Calculated properties

Formula  Symmetry  Method  Result
La4RuAg3  P4/mmm  r2SCAN meta-GGA  worst-axis ρ0λ 27.2 ×10⁻¹⁶ Ω m²
rhombohedral Sr2MgAl3  #166  r2SCAN meta-GGA  worst-axis ρ0λ 17.1 ×10⁻¹⁶ Ω m²
triclinic PdCrTe6  #2  r2SCAN+rVV10  worst-axis ρ0λ 55.5 ×10⁻¹⁶ Ω m²
hexagonal LaY3  #194  r2SCAN meta-GGA  worst-axis ρ0λ 33.4 ×10⁻¹⁶ Ω m²; degree of transport spin polarisation 1 %
monoclinic Fe2AsS3  #6  r2SCAN meta-GGA  worst-axis ρ0λ 334 ×10⁻¹⁶ Ω m²
hexagonal Ta6Ga5  #194  r2SCAN meta-GGA  worst-axis ρ0λ 24.1 ×10⁻¹⁶ Ω m²
hexagonal ordered Nb2Sn0.5Ge0.5C  #187  r2SCAN meta-GGA  worst-axis ρ0λ 23.5 ×10⁻¹⁶ Ω m²
Pt3CuAu2  P-3m1  r2SCAN meta-GGA  worst-axis ρ0λ 13.9 ×10⁻¹⁶ Ω m²